Simulation summary

C6H4BrNO (P21, #4) | r2SCAN+D3(BJ) (remark: doubtful) | average electron effective mass 3.86 m0